compound; symmetry; theory; result
Ta3AgSi; P2_1/m, monoclinic; r2SCAN; unit cell volume (Z = 8) 673.6 Å³
yttrium oxytungstate (Y2WO6); C2/m, monoclinic; r2SCAN; "unit cell volume 283.7 Å³; number of formula units Z 2"
face-centered cubic titanium; -; PBEsol; "unit cell volume 66.34 Å³; number of atoms in the cell 4; volume per atom 16.58 Å³"
Ga5P4Sb; Imm2, orthorhombic; PBEsol+D3; "unit cell volume 433.2 Å³; number of formula units Z 2"